Simulation summary

According to PBEsol, C15 LaRh2 (space group Fd-3m) has a ρ(300 K) of 27.7 μΩ cm.

According to PBEsol, gamma-CuTi-type AgZr ([110] axis strained uniaxially by +1.2%) has a ρ(300 K) of 15.2 μΩ cm.